DFT results

r²SCAN run on MoNpScO6 in P42nm, tetragonal finished: μ_0M = 0.40 T
r2SCAN+rVV10 with HSE06 band edges run on P63/mmc MoSe2(0001) covered by P63/mmc TiSe(10-10) (remark: this method failed a lab check: a barrier's change between two metals on one substrate) finished: barrier height Φ_Bn = 0.32 eV, barrier height Φ_Bp = 1.08 eV
r²SCAN run on CoIr3 in I4/mmm, (112) surface, ending in CoIr3 over CoIr3 finished: work function Φ = 5.26 eV
r²SCAN run on SnRhF6 in P-1, triclinic finished: rhodium 4d occupation number per atom = 7.4, mean energy of the filled rhodium 4d states measured from the valence band edge = -1.02 eV, tin 5s occupation number per atom = 0.5, mean energy of the filled tin 5s states measured from the valence band edge = -9.14 eV, tin 5p occupation number per atom = 0.6, mean energy of the filled tin 5p states measured from the valence band edge = -6.77 eV
r2SCAN+U run on Cr2ZrTaO8 in Cmmm finished: VLT (10 nm film) = 91 %, spectral extent of optical hyperbolicity = 0.00 eV, interband ε_2 averaged over 800–2500 nm = 2.0
r²SCAN run on HgPd7 in Fm-3m, cubic finished: volume per atom = 15.5 A^3/atom
r2SCAN+U run on CoMg3O4 in Cmmm, orthorhombic finished: effective mass of electrons along the crystallographic c axis = 6.8 m_0, electron mass parallel to the a-axis = 47 m_0
r²SCAN run on Ag4Mg2Sr in I4/mmm, tetragonal finished: volume per atom = 21.3 A^3/atom